## CaCu2Te2 (P-3m1)
DFT (PBEsol) results
lowest ω_opt(Γ) (< 0 if imaginary): 30.79 1/cm

## Cu3Au-type TiIr3, +2% (001) biaxial strain, out-of-plane dimension fixed
DFT (PBEsol) results
lowest ω_opt(Γ) (< 0 if imaginary): 119.6 1/cm

## In2Ga2AlAs5 (Imm2)
DFT (r2SCAN) results
lowest ω_opt(Γ) (< 0 if imaginary): 52.23 1/cm

## SnPtS2Se2 (P-3m1)
rev-vdW-DF2 results
lowest ω_opt(Γ) (< 0 if imaginary): 31.56 1/cm

## Hf2GeS4Se2 (Cm)
rVV10 results
lowest ω_opt(Γ) (< 0 if imaginary): -53.65 1/cm

## CoBiSe (Pmn21)
DFT (LDA) results
lowest ω_opt(Γ) (< 0 if imaginary): 88.16 1/cm

## Cd3Sn2SeTe4 (I4mm)
DFT (r2SCAN) results
lowest ω_opt(Γ) (< 0 if imaginary): -53.41 1/cm

## InGa2B2Sb5 (R3m)
PET-MAD-S 1.6 (machine-learned potential) results
lowest ω_opt(Γ) (< 0 if imaginary): 34.26 1/cm